DFT results

With r²SCAN, we obtain for Be2TeSe (P-4m2) (at 300 K) a frequency below which heat is carried in 100 nm grains (50%) of 103 cm-1 and a frequency below which heat is carried in 100 nm grains (90%) of 158 cm-1.
Calculations on BiGa$_{3}$B$_{4}$O$_{12}$ (R32) (temperature: 300 K) with r²SCAN yield a frequency below which heat is carried in 100 nm grains (50%) of 98 cm-1 and a frequency below which heat is carried in 100 nm grains (90%) of 244 cm-1.